| Compound | Symmetry | Case | Functional | Remark | Result |
|---|---|---|---|---|---|
| F (fluorine) | R-3m | at p = 4.5 GPa | rVV10 | - | minimum optical phonon frequency ω_min at the Γ point (imaginary modes negative) 65.68 cm-1 |
| HfMnO3 | R-3 | - | DFT (PBEsol) | - | minimum optical phonon frequency ω_min at the Γ point (imaginary modes negative) 112.8 cm-1 |
| ordered In0.25Ga0.75P0.5As0.5 | R3m | - | MACE-MPA-0 (machine-learned potential) | - | minimum optical phonon frequency ω_min at the Γ point (imaginary modes negative) 44.16 cm-1 |
| SO2 (sulphur dioxide) | P1 | at p = 0.5 GPa | r2SCAN+D3(BJ) | - | minimum optical phonon frequency ω_min at the Γ point (imaginary modes negative) 65.83 cm-1 |
| delafossite CuLaO2 | - | (0001) in-plane biaxial strain of +1.2% | rev-vdW-DF2 | doubtful: the differences between the cells may be largely numerical noise or rounding | minimum optical phonon frequency ω_min at the Γ point (imaginary modes negative) 106.5 cm-1 |
| TiS2 | P42/mnm | at 6 GPa | GFN1-xTB (tight binding) | - | minimum optical phonon frequency ω_min at the Γ point (imaginary modes negative) -52.79 cm-1 |
| Mg3SnSe4 | I-42m | - | PET-OMAD-S (machine-learned potential) | - | minimum optical phonon frequency ω_min at the Γ point (imaginary modes negative) 48.03 cm-1 |
| MnTiBaAs2O | Pmmm | - | DFT (r2SCAN) | - | minimum optical phonon frequency ω_min at the Γ point (imaginary modes negative) 70.33 cm-1 |
| Ir7NiTa4 | C2/m | (001) in-plane biaxial strain of +1% | PET-OMat-S (machine-learned potential) | - | minimum optical phonon frequency ω_min at the Γ point (imaginary modes negative) 58.49 cm-1 |
| AlCo3Nb2 | Cmmm | - | DFT (PBEsol) | - | minimum optical phonon frequency ω_min at the Γ point (imaginary modes negative) 40.65 cm-1 |
| RuNbZr2N4 | Pmm2 | - | DFT (PBEsol) | - | minimum optical phonon frequency ω_min at the Γ point (imaginary modes negative) 82.49 cm-1 |
| MoTiS2Te2 | P3m1 | - | vdW-DF-cx | - | minimum optical phonon frequency ω_min at the Γ point (imaginary modes negative) 20.50 cm-1 |
| AlGa2B2Sb5 | R3m | - | DFT (PBEsol) | - | minimum optical phonon frequency ω_min at the Γ point (imaginary modes negative) 33.94 cm-1 |
| ordered CdS0.25Se0.75 | Pm | (001) in-plane biaxial strain of -1.6% | Stillinger-Weber (force field) | - | minimum optical phonon frequency ω_min at the Γ point (imaginary modes negative) 76.55 cm-1 |
| CaBaPCl | R3m | - | PET-OMat-S+D3(BJ) (machine-learned potential) | - | minimum optical phonon frequency ω_min at the Γ point (imaginary modes negative) 90.60 cm-1; average lattice thermal conductivity at 300 K 1.626 W/(m K); lattice thermal conductivity perpendicular to the c axis at 300 K 1.902 W/(m K); c-axis component of the lattice thermal conductivity tensor at 300 K 1.075 W/(m K); lattice thermal conductivity (κxx + κyy + κzz)/3 at 300 K with one isotope per element 1.636 W/(m K) |
| Ba4GeP | P4/mmm | applied [110]–[001] shear of +5.4% | HISS | - | minimum optical phonon frequency ω_min at the Γ point (imaginary modes negative) 33.81 cm-1 |
| Ru3Ti2Nb | P4/mmm | - | DFT (r2SCAN) | - | minimum optical phonon frequency ω_min at the Γ point (imaginary modes negative) 106.0 cm-1 |
| Fe2CdSiP | I4mm | - | HISS | - | minimum optical phonon frequency ω_min at the Γ point (imaginary modes negative) 119.1 cm-1 |
| AlGaCuZn | Cmme | - | DFT (PBEsol) | - | minimum optical phonon frequency ω_min at the Γ point (imaginary modes negative) 57.44 cm-1; λ 0.510; electronic mean free path at T = 300 K 10.48 nm |
| MgBeGe2P4 | I-4 | +1% biaxial strain in the (110) plane | DFT (PBEsol) | - | minimum optical phonon frequency ω_min at the Γ point (imaginary modes negative) 111.2 cm-1 |
| Ge5Si3 | Pm | - | DFT (PBEsol) | - | minimum optical phonon frequency ω_min at the Γ point (imaginary modes negative) 54.65 cm-1 |
| Cd6S5Te | R3 | - | PET-OMat-S (machine-learned potential) | - | minimum optical phonon frequency ω_min at the Γ point (imaginary modes negative) 38.82 cm-1 |
| CdLi2Br4 | P-42m | - | r2SCAN+D3(BJ)-ATM | - | minimum optical phonon frequency ω_min at the Γ point (imaginary modes negative) 47.00 cm-1; ⟨ε∞⟩ 3.034; isotropically averaged refractive index n(λ → ∞) 1.742; linear birefringence (e-ray index minus o-ray index) 0.007 |
| LaPdPb2Si | I4mm | on the lattice of LaPdGe2Si | hybrid DFT (HSE06) | - | minimum optical phonon frequency ω_min at the Γ point (imaginary modes negative) 91.63 cm-1 |